Calculated properties

formula & space group & theory & Fröhlich-model mass m* of valence-band holes [m_0] & Fröhlich effective mass for electrons [m_0] \\
\hline
rutile MgF$_2$ & P4$_2$/mnm & r2SCAN & 3.2 & 0.54 \\